{"formula": "Au2SbAsTe2", "sg": "P21/c", "case": "temperature: 600, bands: hse06, carriers: electrons, doping: 19", "xc": "perturbation theory (r2SCAN)", "high-frequency dielectric constant ε∞ used in the AMSET calculation": 33.0}
{"formula": "CsIn₅Te₈", "sg": "P2", "case": "temperature: 600, bands: hse06, carriers: holes, doping: 19", "xc": "perturbation theory (r2SCAN)", "high-frequency dielectric constant ε∞ used in the AMSET calculation": 6.7}